Calculated properties

r2SCAN gives Nb₂V₅Cu₃ in No. 10 a cell volume per atom of 14 Å³/atom.
r2SCAN predicts that Cu6PtO8 in P-1 has a cell volume per atom of 11 Å³/atom.